[PET-OMAD-S (machine-learned potential)] tetragonal ordered Cs0.5Na0.5Br (P4/nmm), on the lattice of CsAgBr2: elastic tensor component C11 = 1.75 GPa, elastic tensor component C12 = 46.20 GPa, elastic tensor component C13 = 9.31 GPa, elastic tensor component C33 = 36.37 GPa, elastic tensor component C44 = 2.58 GPa
[MACE-MPA-0 (machine-learned potential)] trigonal AuAgPd6In4 (P3m1): elastic tensor component C11 = 167.7 GPa, elastic tensor component C12 = 110.8 GPa, elastic tensor component C13 = 59.57 GPa, elastic tensor component C33 = 165.0 GPa, elastic tensor component C44 = 17.63 GPa
[r2SCAN meta-GGA] rhombohedral lead sulfide (R3m) (remark: doubtful: the cell is unstable against strain in DFT): elastic tensor component C11 = 52.90 GPa, elastic tensor component C12 = 56.90 GPa, elastic tensor component C13 = 6.76 GPa, elastic tensor component C33 = 48.76 GPa, elastic tensor component C44 = 12.02 GPa